{"formula": "KIn3Se4", "sg": "I422, tetragonal", "case": "temperature: 600, bands: hse06, carriers: electrons, doping: 19", "xc": "phonons at Γ and the response to a field (r2SCAN+rVV10)", "effective polar-optical-phonon (POP) energy [meV]": 10}